At the DFT (r2SCAN) level, rhombohedral Na₂Hg₂CaBi₂ (R3̄m, rhombohedral) shows a density of states within about 0.2 eV of the Fermi level of 0.324 states/eV per atom.
At the HISS level, Ag4Sn (I4/m) shows a density of states within about 0.2 eV of the Fermi level of 0.209 states/eV per atom.
According to DFT (PBEsol), TiPtPd2 (Cmcm) has a density of states within about 0.2 eV of the Fermi level of 0.341 states/eV per atom, a shear modulus (Hill average) of 86.50 GPa, a Young's modulus (Hill average) of 230.0 GPa, a Poisson's ratio (Hill average) of 0.329, a longitudinal speed of sound in a polycrystal of 5.118 km/s and a transverse speed of sound in a polycrystal of 2.582 km/s.
At the optB88-vdW level, rhombohedral Ga₄P₃As (R3̄m, rhombohedral) shows a density of states within about 0.2 eV of the Fermi level of 0.474 states/eV per atom.